First-principles data

| Compound | Space group | Method | Result |
|---|---|---|---|
| CdMgLa10 | #139 | PBEsol | unit cell volume 773.3 Å³; number of formula units Z 2 |
| zinc-blende CdTe | #216 | PBEsol | volume of the conventional unit cell 273.3 Å³; number of atoms in the cell 8 |
| A-type Lu2O3 | - | PET-OMat-S (machine-learned potential) | unit cell volume (Z = 1) 63.31 Å³ |
| Mo2Cu2Te5 | #149 | r²SCAN+rVV10 | cell volume V 1293 Å³; number of atoms in the cell 54 |
| NbTiGeC | #186 | PBEsol | unit cell volume 107.9 Å³; number of formula units Z 2 |
| SrGe3Si | #107 | MS-PBEl | volume of the unit cell (Z = 2) 221.9 Å³; volume per atom 22.19 Å³ |
| U2LiNaS5 | #87 | r²SCAN | conventional cell volume 799.2 Å³; number of atoms in the cell 36 |
| VBaF6 | #166 | PBEsol | volume of the unit cell (hexagonal axes) 332.6 Å³; number of atoms in the cell 24; volume per atom 13.86 Å³ |
| SiC | Cmmm | PBEsol+D3(BJ) | volume of the unit cell 115.3 Å³; number of formula units Z 4; volume per atom 14.41 Å³ |
| In2HgCu2S5 | #8 | r²SCAN | volume of the unit cell 442.6 Å³; number of atoms in the cell 20 |
| AlFeO3 | #155 | rigid-ion Morse (force field) | unit cell volume (hexagonal axes) 266.5 Å³; number of atoms in the cell 30 |
| TiZr4Sc2 | #160 | r²SCAN | volume of the unit cell (hexagonal axes) 481.5 Å³; number of atoms in the cell 21; volume per atom 22.93 Å³ |